Calculated properties

Calculations on CNS2V4 (space group P-3m1) with r²SCAN yield an energy above the ground-state hull of 158 meV per atom, a cohesive energy of 5.62 eV atom⁻¹, a Fermi-level density of states of 0.94 per eV per atom, a bare Sommerfeld coefficient of 17.68 mJ/(mol K²) and a ρ of 5.30 g/cm3.

With r²SCAN+rVV10, we obtain for As2Sb (space group C2/m) an energy above the ground-state hull of 43 meV per atom, a cohesive energy of 2.94 eV atom⁻¹, a Fermi-level density of states of 0.07 per eV per atom, a bare Sommerfeld coefficient of 0.48 mJ/(mol K²), a ρ of 6.03 g/cm3 and a formation energy per atom including spin-orbit coupling of 0.036 eV atom⁻¹.

With r²SCAN, we obtain for CaGe3Pd (space group P2/m) an energy above the ground-state hull of 54 meV per atom, a cohesive energy of 4.05 eV atom⁻¹, a Fermi-level density of states of 0.27 per eV per atom, a bare Sommerfeld coefficient of 3.25 mJ/(mol K²) and a ρ of 6.01 g/cm3.

With r²SCAN, we obtain for In9Mg11Ni4 (space group Cmmm) an energy above the ground-state hull of 40 meV per atom, a cohesive energy of 2.59 eV atom⁻¹, a Fermi-level density of states of 0.39 per eV per atom, a bare Sommerfeld coefficient of 22.1 mJ/(mol K²) and a ρ of 5.31 g/cm3.